{"formula": "Y6Zr21C26", "sg": "Fm-3m", "xc": "r2SCAN meta-GGA", "compression modulus [GPa]": 196}
{"formula": "RuY4Se3", "sg": "No. 65", "xc": "r2SCAN meta-GGA", "ε″ (interband, 0.5 eV)": 17, "ε″ (interband, 0.75 eV)": 8.5, "ε″ (interband, 1 eV)": 3.8, "ε″ (interband, 1.25 eV)": 2.7, "ε″ (interband, 1.5 eV)": 4.2, "ε″ (interband, 2 eV)": 6.4}
{"formula": "LiBS2", "sg": "No. 122", "xc": "HSE06 hybrid DFT", "computed Eg [eV]": 3.3}
{"formula": "BiNiTm", "sg": "No. 216", "xc": "GW (G0W0 from HSE06)", "remark": "4f levels left out", "QP weight at the VBM": 0.79, "quasiparticle residue at the bottom of the conduction band": 0.75}
{"formula": "YRh6Zn5", "sg": "Immm", "xc": "r2SCAN meta-GGA", "average atomic basin volume of yttrium from Bader analysis [Å3]": 12.3, "average atomic basin volume of rhodium from Bader analysis [Å3]": 17.2, "average atomic basin volume of zinc from Bader analysis [Å3]": 11.2}
{"formula": "Ga4CoSc", "sg": "No. 63", "xc": "r2SCAN meta-GGA", "ΔEf [eV/atom]": -0.4}
{"formula": "NaTl-type InNa", "xc": "r2SCAN+rVV10", "crystallographic density Dx [g/cm3]": 4.76, "cohesive energy per atom [eV/atom]": 2.13, "density of states at the Fermi level [per eV per atom]": 0.137, "experiment": "density = 4.7 g/cm³ (B32)"}
{"formula": "Bi2AgLa", "sg": "No. 129", "xc": "PET-OMat-S (machine-learned potential)", "C44 [GPa]": 28.86, "νH": 0.278, "longitudinal acoustic velocity (polycrystalline average) [km/s]": 2.979, "isotropic aggregate VS [km/s]": 1.651, "Debye characteristic temperature from elastic data [K]": 178.8}